Computed values

According to r²SCAN+rVV10, La4Sb3Te [I4/mmm] has a density of states at the Fermi level of 0.29 per eV per atom.
According to DFT-LDA, InBiSe<sub>2</sub> [#160] (ε_[1-100] = +1%, uniaxial) (remark: doubtful: the k-points may have missed a band edge, or a crossing of bands) has a hole effective mass (harmonic mean over directions) of 0.125 m0.
At the r²SCAN level, YMg<sub>2</sub>CBi [#123] shows a DOS at E<sub>F</sub> with SOC of 0.09 per eV per atom.
At the rVV10 level, ZrTe2 [P63mc] shows a density of states N(E) averaged over approximately E<sub>F</sub> ± 0.2 eV of 0.341 states/eV per atom, a G<sub>VRH</sub> of 14.88 GPa, a Young's modulus E in the Hill approximation of 38.01 GPa, an elastic stiffness constant C<sub>11</sub> of 64.73 GPa, an elastic stiffness constant C<sub>12</sub> of 16.12 GPa and an elastic stiffness constant C<sub>13</sub> of 14.54 GPa.
According to r²SCAN+rVV10, KBa<sub>3</sub>Bi<sub>4</sub>O<sub>12</sub> [#111] has a density ρ of 7.71 g cm⁻³, a ΔE vs. competing phases of 0 meV/atom, an E<sub>coh</sub> per atom of 4.50 eV/atom and an electronic density of states at the Fermi level N(E<sub>F</sub>) of 0.12 per eV per atom.
According to r²SCAN+rVV10, the HgIn<sub>2</sub>Te<sub>2</sub>(0001) surface [#164] has a surface ionization potential (IP) of 5.54 eV.
At the r²SCAN+rVV10 level, amorphous Si<sub>0.72</sub>Ca<sub>0.28</sub>O<sub>0.43</sub>N<sub>0.86</sub> (remark: a learned potential made the glass) shows a density ρ of 2.939 g cm⁻³, a tensile modulus of 142.927 GPa, a mean coordination of the cations of 4.656, a mean bond length ⟨d⟩ of 2.009 Å and a ΔE<sub>f</sub> of -1.827 eV/atom.
At the r²SCAN level, ordered RbPbAs<sub>0.5</sub>P<sub>0.5</sub> [#156] shows a r2SCAN gap without SOC of 0.65 eV.